{"formula": "Na2Cu2TeO6", "sg": "C2/m", "xc": "r2SCAN+U", "enthalpy of formation [eV per atom]": -1.4}
{"formula": "GaN/In0.1875Al0.5Ga0.3125N grown on GaN(0001)", "xc": "HSE06 + SOC", "remark": "this method failed a lab check: barrier for holes", "Ev(GaN) - Ev(In0.1875Al0.5Ga0.3125N) [eV]": 0.126}
{"formula": "Y3Cu2Ga3", "sg": "Cmcm", "xc": "r²SCAN", "Vzz at the Cu nucleus [×10²¹ V/m²]": 3.24, "asymmetry parameter η of the Cu EFG tensor": 0.16, "Cu quadrupolar coupling constant CQ (absolute value) [MHz]": 17.2, "max. NQR freq. (Cu) [MHz]": 8.66}
{"formula": "C26H32N4O8Zn", "sg": "P-1", "xc": "r2SCAN+rVV10", "first-neighbor distance r(H–O) [Å]": 0.99, "first-neighbor distance r(N–H) [Å]": 1.02, "first-neighbor distance r(H–C) [Å]": 1.08, "first-neighbor distance r(C–O) [Å]": 1.22, "distance between nearest carbon atoms [Å]": 1.39, "first-neighbor distance r(N–Zn) [Å]": 2.07}